{"compound": "zirconium trialuminide", "space_group": "P4/mmm", "method": "LDA", "cell volume V (Z = 1) [Å³]": 68.80, "volume per atom [Å³]": 17.20}